## CuPd2Ir3O6 in P-3m1
DFT (r2SCAN) results
shear modulus G: 49 GPa
E-modulus: 137 GPa

## BaRh3Cd2 in P6/mmm
PET-OMAD-S (machine-learned potential) results
remark: without LO-TO splitting
ω$_{max}$(Γ): 236 1/cm

## P2TeSe6 in R3
HSE06 + SOC results
Seebeck coefficient along a at zero doping and T = 900 K: 387 μV K⁻¹
Seebeck coefficient S$_c$ of the undoped material at 900 K: 130 μV K⁻¹

## Ta$_4$GeSi in P4/mcc
DFT (r2SCAN) results
mean atoms-in-molecules (AIM) basin volume for Ta: 16.3 Å3
mean atoms-in-molecules (AIM) basin volume for Ge: 17.2 Å3
mean atoms-in-molecules (AIM) basin volume for Si: 15.8 Å3